HfTi$_2$Fe$_9$ in R$\bar{3}$m by r²SCAN + SOC => spin magnetization μ₀M 1.28 T
Ni$_3$Zn in I4/mmm by r²SCAN + SOC => spin magnetization μ₀M 0.41 T
FePt in I4$_1$/amd by r²SCAN + SOC => spin magnetization μ₀M 1.51 T [measured: FePt (P4/mmm): saturation magnetisation = 1.382 T (bulk)]
MnGaGe in I4/mmm by r²SCAN + SOC => spin magnetization μ₀M 0.75 T [measured: MnGaGe (P4/nmm): saturation magnetisation = 0.417 T (293 K)]
Rb$_2$MnI$_2$Cl$_4$ in I4/mmm by r²SCAN + SOC => spin magnetization μ₀M 0.13 T
NiRuRh2 in P4/mmm by r²SCAN + SOC => spin magnetization μ₀M 0.27 T
Mn3Co in Cmcm by r²SCAN + SOC => spin magnetization μ₀M 1.01 T
YVS$_3$ in Pnma by r²SCAN + SOC => spin magnetization μ₀M 0.24 T
FeCoNi3 in Cmcm by r²SCAN + SOC => spin magnetization μ₀M 1.49 T
FeSb$_2$ in I4/mcm by r²SCAN + SOC => spin magnetization μ₀M 0.50 T
CrTiSe$_4$ in P2/m by r²SCAN + SOC => spin magnetization μ₀M 0.21 T
Fe(NO$_3$)$_3$·5H$_2$O in P$\bar{1}$ by r²SCAN + SOC => spin magnetization μ₀M 0.23 T